Zr-Cu-Ga compound Zr2Cu3Ga (space group Fmmm) by r2SCAN meta-GGA => cell volume (Z = 8) 757.5 Å³
Co-Ga-Al compound Co3Ga2Al (space group I4/mmm) by PET-OMat-S (machine-learned potential) => cell volume 284.0 Å³, number of formula units Z 4
KF (space group Fm-3m) by PET-MAD-S 1.6 (machine-learned potential) => cell volume 150.6 Å³, number of atoms in the cell 8, volume per atom 18.83 Å³
GeWO5 (space group P4/n) by r2SCAN meta-GGA => cell volume (Z = 2) 171.2 Å³